[HSE] orthorhombic Al3GaSb3As (space group Pmm2, no. 25): Vickers hardness (empirical estimate) = 5.347 GPa, longitudinal speed of sound in a polycrystal = 4.889 km/s, transverse speed of sound in a polycrystal = 2.824 km/s, elastic Debye temperature = 308.8 K